Calculated properties

## YTi2N3 (P-3m1)
r²SCAN results
density: 5.740 g/cm³
mean distance to the nearest neighbour: 2.187 Å
lattice constant a: 3.131 Å
lattice constant c: 7.726 Å
mean distance from the Ti site to its 6 nearest neighbours: 2.156 Å

## In(101) on HfO2(111) (baddeleyite structure)
r²SCAN+rVV10 with HSE06 band edges results
electron barrier: 1.42 eV

## Cr2Rh9Pd (P4/mmm, tetragonal)
r²SCAN results
resistivity times mean free path along worst axis: 8.74 ×10⁻¹⁶ Ω m²
spin polarisation of current: 28 %

## LaY2Ru (Pnma, orthorhombic)
r²SCAN results
states at the Fermi level per eV per atom of its element (La 5d): 0.87
states at the Fermi level per eV per atom of its element (La 4f): 0.093
states at the Fermi level per eV per atom of its element (Y 4d): 0.92
states at the Fermi level per eV per atom of its element (Ru 4d): 0.35

## La3CuAg2 (P4/mmm, tetragonal)
r²SCAN results
mean Bader basin volume (La): 24.7 Å³
mean Bader basin volume (Cu): 25.3 Å³
mean Bader basin volume (Ag): 30.0 Å³

## Y3Ag2Au(100) surface (P4/mmm, tetragonal), terminated by 3 Y, with Ag2Au beneath and, on the other side, Ag2Au-terminated, with 3 Y beneath
r²SCAN results
mean surface energy: 1.31 J/m²
mean tensile surface stress averaged over directions: 0.6 N/m

## Ta3Ti5 (P4/mmm)
AM05 results
remark: doubtful: it relaxed to a cell whose proportions differ from the given one's by over 8%
volume: 16.8 Å³/atom

## Ca2(O2)F5 (Cmmm)
r²SCAN results
hole mass (along c): 3.9 m_e

## TmRuSi (Pnma, orthorhombic)
r²SCAN results
colour CIELAB (L*): 74
colour CIELAB (a*): 1
colour CIELAB (b*): 2
colour CIELAB (C*): 3

## a-SiO2, interstitial H (H_i), mean over sites
HSE06 results
remark: this method missed its lab check; a learned potential made the glass; HSE06 spreads holes too much in silica
vertical level above valence band (charge -1 to 0): 1.43 eV
vertical level below conduction band (charge -1 to 0): 6.06 eV

## YZrGa4(001) surface (I-4m2, tetragonal)
r²SCAN results
remark: on the Y side of (001), next to Ga and Y
barrier to splitting adsorbed N2 in r2SCAN: 0.65 eV
transition-state energy for splitting N2 in r2SCAN: -0.25 eV
energy of N2's fragments side by side in r2SCAN: -2.04 eV

## Sr2CaAl2As4 (C2/m, monoclinic)
r²SCAN with spin–orbit coupling results
valence spin splitting: 0.00 meV
valence spin splitting coefficient α: 0.00 eV Å
conduction spin splitting: 0.00 meV
conduction spin splitting coefficient α: 0.00 eV Å

## HfTi2B6 (P6/mmm, hexagonal)
optB86b-vdW results
formation energy: -1.06 eV/atom

## CdSSe2 (C2/m)
LDA results
density of states within about 0.4 eV of the Fermi level: 0.125 states/eV per atom

## NaBa3TaO6 (R-3c, rhombohedral), Na antisite on the Ta site (NaTa)
r²SCAN with HSE06 band edges results
zero phonon line (electron capture at charge -3): 2.78 eV
relaxation energy (electron capture at charge -3): 0.69 eV
mean phonon energy (electron capture at charge -3): 42 meV
lower bound on the Huang Rhys factor (electron capture at charge -3): 16.2
classical barrier to nonradiative capture (electron capture at charge -3): 1.59 eV
emission peak if radiative (electron capture at charge -3): 2.09 eV

## Zr4AuC2Sb (P-6m2, hexagonal)
r²SCAN results
width of hyperbolic range: 0.00 eV
mean interband ε2 from 800 to 2500 nm: 42

## Sr2Pt3AuSi4(101) surface (P-4m2, tetragonal), AuSi-terminated, with PtSi beneath
r²SCAN results
work function: 4.94 eV

## TiTaN2 (P4/mmm, tetragonal)
r²SCAN results
states at the Fermi level per eV per atom of its element (Ti 3d): 0.86
states at the Fermi level per eV per atom of its element (Ta 5d): 0.52
states at the Fermi level per eV per atom of its element (N 2p): 0.12

## Ti3Mo3Al2 (R32, rhombohedral), neutral Ti antisite on the Al site (TiAl), 32-atom cell, from the pure elements
HSE06 results
remark: doubtful: it includes the strain energy of another functional's geometry
formation energy: 1.03 eV

## Ca3SiO (Imma, orthorhombic), O antisite on the Si site (OSi)
DD-RSH-CAM results
remark: further charges may be stable
transition level above valence band (+1/0): 0.21 eV
transition level below conduction band (+1/0): 0.29 eV

## Sn3Te2I2 (C2/m, monoclinic)
PET-OMAD-S (machine-learned potential) results
volume: 36.0 Å³/atom

## Ta2TeSe2 (P21/m, monoclinic)
r²SCAN results
electrons per atom (filled shells, Se 4p): 4.3
band centre from the Fermi level (filled shells, Se 4p): -4.11 eV

## Rb3H6TeO6Cl3 (R-3c, rhombohedral)
r²SCAN results
highest mode slope: -6.9 cm-1/GPa
highest mode Gruneisen parameter: -0.03
least Gruneisen parameter of modes from 50 cm-1: -1.4
bulk modulus: 17 GPa

## NdRhO3(011)/LaBO3(011) heterostructure
r²SCAN+rVV10 with HSE06 band edges results
remark: 4f levels left out
valence offset (film less substrate): 2.42 eV
conduction offset (film less substrate): -2.05 eV

## La3AgSiS7 (P63), Si vacancy
r²SCAN with HSE06 band edges results
remark: further charges may be stable
emission width at 300 K (electron capture at charge +1): 0.45 eV

## SrCuSi4O10 (P4/ncc, tetragonal)
r²SCAN results
bulk modulus: 102 GPa

## Rb2CoPdO4 (Amm2, orthorhombic)
r²SCAN+U results
distance to the next valence band of its spin: 0.01 eV

## orthorhombic BaF2, S replacing F (SF), site 4c at 0.47 0.25 0.83
HSE06 results
remark: further charges may be stable
transition level above valence band (+3/+2): 2.51 eV
transition level below conduction band (+3/+2): 6.61 eV
transition level above valence band (+2/+1): 2.52 eV
transition level below conduction band (+2/+1): 6.60 eV
transition level above valence band (+1/0): 3.28 eV
transition level below conduction band (+1/0): 5.84 eV

## Ru2Si(010) deposited on Ba4As2O(001)
r²SCAN+rVV10 results
shortest distance across: 2.49 Å
interface dipole: 2.98 eV

## Sc2CoRh (P4/mmm)
r²SCAN results
states at the Fermi level: 0.32 per eV per atom

## CsAg (Fm-3m, cubic)
r²SCAN results
density: 3.64 g/cm³
energy above competing phases: 168 meV/atom
cohesive energy: 1.61 eV/atom

## AgGa5S8 (P-42m)
r²SCAN results
rms displacement along one axis at 298 K (Ag): 0.157 Å
rms displacement along one axis at 298 K (Ga): 0.098 Å
rms displacement along one axis at 298 K (S): 0.101 Å